DFT results

Compound	Symmetry	Theory	Result
Ba3 O3 S4 V2	P63	DFT (r2SCAN)	directionally averaged linear thermal expansion coefficient α_L at 1000 K 15.7 ppm/K
GaAl3Sb4	P-43m	r2SCAN+rVV10	directionally averaged linear thermal expansion coefficient α_L at 1000 K 5.7 ppm/K; directionally averaged linear thermal expansion coefficient α_L at 1300 K 5.7 ppm/K
CaIrO3	Cmcm	DFT (r2SCAN)	directionally averaged linear thermal expansion coefficient α_L at 100 K 3.3 ppm/K; directionally averaged linear thermal expansion coefficient α_L at 200 K 6.4 ppm/K; directionally averaged linear thermal expansion coefficient α_L at 300 K 8.0 ppm/K; directionally averaged linear thermal expansion coefficient α_L at 400 K 8.8 ppm/K; directionally averaged linear thermal expansion coefficient α_L at 500 K 9.2 ppm/K; directionally averaged linear thermal expansion coefficient α_L at 700 K 9.6 ppm/K
titanium niobium nitride Ti3NbN4	Pm-3m	DFT (r2SCAN)	directionally averaged linear thermal expansion coefficient α_L at 1000 K 9.8 ppm/K; directionally averaged linear thermal expansion coefficient α_L at 1300 K 10.0 ppm/K